crystal, method, calculated band gap [eV]
12L-perovskite Ba₄GdIr₃O₁₂, HSE, 0.86